{"compound": "TaMn2Ga5 intermetallic", "space_group": "I4/mmm, no. 139", "method": "r2SCAN", "remark": "metallic, and in good metals electrons carry most of the heat", "bulk/shear modulus ratio": 1.80, "vl [km s⁻¹]": 4.68, "speed of sound (transverse waves) [km s⁻¹]": 2.64, "mean sound speed [km s⁻¹]": 2.94, "θD [K]": 357, "minimum lattice thermal conductivity [W/m-K]": 0.92}
{"compound": "InSbSe", "space_group": "Cm", "system": "at 600 K", "method": "r2SCAN+rVV10", "lattice thermal conductivity κL in the a direction [W/m-K]": 1.1, "lattice thermal conductivity along [010] [W/m-K]": 2.2, "c-axis phonon thermal conductivity kph [W/m-K]": 0.71}
{"compound": "niobium vanadium carbide (NbVC2)", "space_group": "Pmmn, no. 59", "system": "4/4 superlattice", "method": "HSE06", "computed E_gap [eV]": 0.00}
{"compound": "NbCd3 intermetallic", "space_group": "Pm-3m, no. 221", "method": "r2SCAN", "average Bader charge of Nb [e]": 0.76, "average Bader charge of Cd [e]": -0.25}
{"compound": "K3Mg2F7", "space_group": "I4/mmm", "method": "HSE06", "computed E_gap [eV]": 9.12}
{"compound": "silver cobalt fluoride (AgCoF5)", "space_group": "C2/c, no. 15", "system": "(010) face, terminated by half a layer of Ag2Co2, with 2 F beneath", "method": "r2SCAN+U", "average surface energy of the two slab faces [J m-2]": 0.67, "unoccupied surface-state position below the conduction band edge [eV]": 0.59, "half the trace of the mean surface stress tensor (tensile positive) [N/m]": 0.1}
{"compound": "C15H11F3N2O2Pd", "space_group": "Cc, no. 9", "method": "HSE06", "computed lowest direct bandgap [eV]": 3.66, "computed band gap in the presence of spin-orbit coupling [eV]": 3.23}
{"compound": "Nb6PtGa", "space_group": "I4/mmm", "method": "r2SCAN", "electron occupation of the 4p subshell per gallium atom": 2.3, "mean energy of the filled gallium 4p states measured from the Fermi level [eV]": -2.80}
{"compound": "rubidium yttrium copper telluride (RbY2CuTe4)", "space_group": "Cmcm, no. 63", "method": "r2SCAN+rVV10", "Vzz(Rb) [×10²¹ V/m²]": 1.26, "Rb-site field-gradient asymmetry parameter": 0.19, "absolute value of eQV_zz/h at the rubidium nucleus [MHz]": 4.08, "highest-frequency Rb NQR line [MHz]": 2.05, "Vzz(Y) [×10²¹ V/m²]": 0.39, "Y-site field-gradient asymmetry parameter": 0.42}
{"compound": "Fe2Ni7 intermetallic", "space_group": "P-62m, no. 189", "method": "r2SCAN", "formation enthalpy [eV atom⁻¹]": -0.01}
{"compound": "niobium molybdenum tin silicide (Nb4MoSn2Si)", "space_group": "I4/mcm, no. 140", "method": "r2SCAN", "magnetic moment per atom [μB/atom]": 0.00}
{"compound": "CdSnSb2", "space_group": "I-42d", "system": "interstitial F", "method": "a hydrogen-like model (on r2SCAN+rVV10's band mass)", "remark": "a hydrogen-like estimate", "acceptor level above the VBM [eV]": 0.06, "trap depth of the deepest defect level, relative to the nearest band edge [eV]": 0.06}